First-principles data

| Formula | Symmetry | Method | Result |
|---|---|---|---|
| Cs2HgCdF6 | Fm-3m, cubic | r2SCAN | volume of the conventional unit cell 744.0 Å³; number of atoms in the cell 40 |
| PbSn2ZnSe4 | P2/m | r2SCAN | volume of the conventional unit cell 205.7 Å³; number of atoms in the cell 8 |
| KRuO3 | P21/m | SevenNet-0 (machine-learned potential) | volume of the conventional unit cell (10 atoms) 149.1 Å³ |
| MnFeCo3Pd3 | P4mm, tetragonal | PBE | volume of the conventional unit cell (Z = 1) 105.5 Å³; volume per atom 13.19 Å³ |
| TiNiCu | I4mm | PBEsol | volume of the conventional unit cell (Z = 2) 74.67 Å³ |
| Cr2N | Pbcn, orthorhombic | OFR2 | volume of the conventional unit cell 113.1 Å³; number of formula units Z 4 |
| HgIn4Br5 | P4/m, tetragonal | r²SCAN+rVV10 | volume of the conventional unit cell (10 atoms) 290.8 Å³; volume per atom 29.08 Å³ |
| Mn2V3O8 | R-3m | r2SCAN | volume of the conventional unit cell (hexagonal axes, 39 atoms) 432.9 Å³; volume per atom 11.10 Å³ |
| Hg3ZnSeTe3 | Pmm2, orthorhombic | rev-vdW-DF2 | volume of the conventional unit cell 267.6 Å³; number of atoms in the cell 8 |
| HfPt2S6 | R-3, rhombohedral | HSE06+D3(BJ) | volume of the conventional unit cell (hexagonal axes) 513.9 Å³; number of atoms in the cell 27 |
| FePdSe4 | P2_1/c, monoclinic | r2SCAN | volume of the conventional unit cell 215.1 Å³; number of atoms in the cell 12 |
| Tl3U2TiSe6 | C2/m, monoclinic | r²SCAN+rVV10 | volume of the conventional unit cell 665.5 Å³; number of formula units Z 2; volume per atom 27.73 Å³ |